Formula	Space group	System	Functional	Remark	Result
ZnAg3Ba	P63/mmc	-	r2SCAN meta-GGA	-	plasma frequency 4.54 eV; rms Fermi velocity 6.54 ×10⁵ m/s; resistivity times mean free path 17.3 ×10⁻¹⁶ Ω m²; lowest plasma frequency 4.50 eV; highest plasma frequency 4.62 eV; resistivity times mean free path along best axis 17.2 ×10⁻¹⁶ Ω m²
ZnMoTeO6	P21212	Ho on Te's site	r2SCAN+rVV10 with HSE06 band edges	4f levels left out	transition level above valence band (+1/0) 1.25 eV; transition level below conduction band (+1/0) 2.88 eV; transition level above valence band (0/-1) 1.36 eV; transition level below conduction band (0/-1) 2.77 eV
Pb4SSe3	P21/m	-	HISS	-	theoretical band gap 0.95 eV
Mo3ZrS6Te2	P3m1	neutral molybdenum-on-tellurium antisite (site 1 of 2), 36 atoms/cell	HSE06 hybrid DFT	-	density of states within about 0.4 eV of the Fermi level 0.229 states/eV per atom
SnBi2S4	R-3m	-	r2SCAN+rVV10	-	energy above hull 48 meV/atom; cohesive energy 3.41 eV/atom; density 6.16 g/cm³; formation energy with spin-orbit coupling -0.336 eV/atom
Al2AuIr2FeTi2	P-4m2	-	r2SCAN meta-GGA	-	states at Fermi level with spin-orbit coupling 0.46 per eV per atom
AlInSb2	R3m	-	r2SCAN+rVV10 shifted to the HSE06 gap	-	theoretical onset above band gap 0.10 eV; onset of direct absorption at 10 per μm 2.22 eV; direct absorption at 589 nm 6.9 per μm; efficiency of an ideal solar cell 0.5 μm thick by direct absorption 29.4 %
AgIr3Sc4	R-3m	-	r2SCAN meta-GGA	-	unscreened plasma energy of free electrons 4.54 eV; lowest plasmon 12.76 eV; plasmonic quality −ε1/ε2 at 633 nm 0.50; sunlight absorbed by an opaque piece 40 %; daylight through a 10 nm film 40 %; width of hyperbolic range 0.00 eV
AuPt3La2Ge4	P-4m2	-	r2SCAN meta-GGA	-	plasma frequency 4.77 eV; rms Fermi velocity 6.31 ×10⁵ m/s; resistivity times mean free path 14.1 ×10⁻¹⁶ Ω m²; lowest plasma frequency 3.49 eV; highest plasma frequency 5.30 eV; resistivity times mean free path along best axis 11.7 ×10⁻¹⁶ Ω m²
ZrTi2VC4	C2/m	-	r2SCAN meta-GGA	-	lattice constant a 10.28 Å; lattice constant b 3.109 Å; lattice constant c 5.384 Å; density 5.604 g/cm³; mean distance to the nearest neighbour 2.149 Å; β of the conventional cell 100.0 °
Co2Al3	P-3m1	-	AM05	without LO-TO splitting	highest zone-center phonon 402 cm-1
GaCdNiCo2CuFe2	Pmm2	m/n superlattice, m = 1, n = 1	DFT (PBEsol)	-	magnetic moment 1.02 μB/atom
FeWSc	Imma	-	r2SCAN meta-GGA	-	log moment slope with log volume 2.07; hydrostatic bulk modulus 139 GPa
CuLaS2	P3m1	-	r2SCAN meta-GGA	-	static dielectric constant 15.9
TaPtCuO6	P42nm	-	r2SCAN+U	-	states at the Fermi level per eV per atom of its element (Cu 3d) 0.36; states at the Fermi level per eV per atom of its element (Pt 5d) 0.57; states at the Fermi level per eV per atom of its element (Ta 5d) 0.041; states at the Fermi level per eV per atom of its element (O 2p) 0.23
SnGe14Si	P3m1	neutral silicon-on-tin antisite, 64 atoms per supercell, pure elements as reference	WC	doubtful: it includes the strain energy of another functional's geometry	formation energy -0.35 eV
Pb2ZrSnO7	C2	-	r2SCAN meta-GGA	-	volume 13.8 Å³/atom
CuPd2Si4	R-3m	-	r2SCAN meta-GGA	-	mean Bader basin volume (Pd) 18.0 Å³; mean Bader basin volume (Cu) 12.5 Å³; mean Bader basin volume (Si) 14.4 Å³
HfCo6Zn5	Cmmm	(010) surface, 12.2 Å film	BEEF-vdW	-	theoretical band gap 0.00 eV
Sn2CdBeAs4	I-4	lithium substitutional on beryllium	HSE06 hybrid DFT	-	transition level above valence band (0/-1) 0.02 eV; transition level below conduction band (0/-1) 0.81 eV
gamma-SeO2	Pmc21	-	r2SCAN with spin–orbit coupling	-	valence spin splitting 5 meV; conduction spin splitting 10 meV
Sc8As3Te4Se	R-3m	-	r2SCAN meta-GGA	-	plasma frequency 3.10 eV; rms Fermi velocity 4.22 ×10⁵ m/s; resistivity times mean free path 23.1 ×10⁻¹⁶ Ω m²; lowest plasma frequency 2.16 eV; highest plasma frequency 3.48 eV; resistivity times mean free path along best axis 18.6 ×10⁻¹⁶ Ω m²
FeBi3O6	Cmc21	-	r2SCAN+U shifted to the HSE06 gap	-	onset of direct absorption at 1 per μm 3.47 eV; theoretical onset above band gap 0.41 eV; onset of direct absorption at 10 per μm 3.84 eV; direct absorption at 589 nm 0.00 per μm; efficiency of an ideal solar cell 0.5 μm thick by direct absorption 1.1 %
AlBiSe2	R-3m	-	r2SCAN+rVV10	has imaginary modes	most imaginary phonon frequency -49 cm-1; highest phonon frequency 377 cm-1
KMnScS3	Cmcm	-	r2SCAN meta-GGA	-	nearest neighbours (Mn–S) 2.32 Å; nearest neighbours (Sc–S) 2.62 Å; nearest neighbours (K–S) 3.21 Å
IrMn3	P63/mmc	-	r2SCAN meta-GGA	-	shear modulus 56 GPa
Hf3SiO8	I-42m	niobium substitutional on hafnium, Wyckoff position 4d (0, 0.5, 0.25)	HSE06 hybrid DFT	-	transition level above valence band (+1/0) 3.67 eV; transition level below conduction band (+1/0) 2.64 eV; transition level above valence band (0/-1) 4.41 eV; transition level below conduction band (0/-1) 1.91 eV; transition level above valence band (-1/-3) 6.02 eV; transition level below conduction band (-1/-3) 0.29 eV
Sn4Au	I41/a	-	r2SCAN meta-GGA	-	permittivity at 633 nm (ε1) -26; permittivity at 633 nm (ε2) 27
VTa2S6	C2/m	-	r2SCAN+rVV10	-	layer thickness between outermost nuclei 3.06 Å; layer spacing in the crystal 6.02 Å; shortest contact between layers 3.59 Å
ZrHfSe4	C2/m	-	r2SCAN meta-GGA	-	theoretical smallest direct gap 0.687 eV
GaIn3O6	R-3	-	r2SCAN meta-GGA	-	shear modulus 71.5 GPa; Young's modulus 189 GPa; Poisson ratio 0.32; density 6.94 g/cm³; hydrostatic bulk modulus 177 GPa; universal anisotropy index 0.41
CdRbGeAs2	P-1	-	r2SCAN+rVV10	-	elastic constant (C24) -5.2 GPa; elastic constant (C25) 0.8 GPa; elastic constant (C26) -3.0 GPa; elastic constant (C34) 1.6 GPa; elastic constant (C35) 2.9 GPa; elastic constant (C36) 4.8 GPa